Task: estimate the a thermal average over PBEsol's bands (fitted to HSE06's) result for AgInSnS4 [Imma].
Answer: n-type conductivity effective mass 0.19 m_0